Simulation summary

Calculations on tetragonal LiClO₂ [P4₂/ncm] with r2SCAN+rVV10 yield a formation energy of -0.85 eV per atom. With PBEsol, we obtain for WMo [P21/m] (on the lattice of TiMo) a theoretical band gap of 0.00 eV. Calculations on HfS2 [Fd-3m] with r²SCAN yield a density of 5.80 g/cm³, an energy above competing phases of 9 meV/atom and a cohesive energy of 5.89 eV/atom. Experiment gives HfS2 (hexagonal, P-3m1) a density of 6 g/cm³. Calculations on wurtzite ZnS [P63mc] (+1% uniaxial strain along [0001]) with Stillinger-Weber (force field) yield an energy relative to the unstrained cell of 0.374 meV/atom and a uniaxial stress, positive in tension of 0.613 GPa. Calculations on Zr_V⁰ in trigonal Zr₂VN₃ (zirconium vanadium nitride) [P3̄m1] (supercell of 24 atoms) with PBEsol (remark: doubtful) yield a mean outward shift of the defect site's first shell of neighbours of 0.066 Å and a largest shift of a host atom of 0.069 Å. Calculations on LiBiO2 [C2/c] with HSE06 yield a formation energy of -1.43 eV per atom. With r²SCAN, we obtain for rhombohedral Hg₂Zr₅N₄ (mercury zirconium nitride) [R3̄m] a mean surface energy of the equilibrium shape of 1.14 J/m², a share of the equilibrium shape on its main form of face of 40 %, a flatness of the equilibrium shape of 1.76 and a formation energy of a 5 nm particle of -1.294 eV per atom. With LDA, we obtain for fluorite-type SrCl₂ (remark: without LO-TO splitting) a highest zone-center phonon of 192 cm⁻¹. With r2SCAN+rVV10, we obtain for tetragonal CuTiBr₆ (copper titanium bromide) [P4̄2₁m] a volume of 30.6 Å³ per atom. With HSE06, we obtain for hexagonal AgHg₂O₂Cl [P6₂22] a theoretical band gap of 1.48 eV. Calculations on monoclinic RuVO₅ (ruthenium vanadium oxide) [Cc] with r2SCAN+U yield a largest atomic moment of 1.00 μB, a magnetisation of 0.00 T and a lead of parallel spins over the best other order of -144 meV per magnetic atom. With HSE06, we obtain for orthorhombic Na₂CuSb (sodium copper antimonide) [Cmcm] a magnetic moment of 0.00 μB per atom. Calculations on orthorhombic Sn(NH₃)₂Br₂ [Fmm2] with r2SCAN+rVV10 yield a magnetic moment of 0.00 μB per atom. With r2SCAN+rVV10, we obtain for tetragonal Rb₆Sr₃P₄S₁₆ [P4̄] (spin-paired calculation) a density of 2.95 g/cm³ and a cohesive energy of 3.82 eV/atom. Calculations on hexagonal ScPtZn intermetallic [P6₃/mmc] with r²SCAN yield a density of 10.06 g/cm³, a cohesive energy of 4.64 eV/atom and a states at Fermi level of 0.689 per eV per atom. Calculations on cubic K₃P (potassium phosphide) [Fm3̄m] with WC yield an electron effective mass of 0.16 electron masses.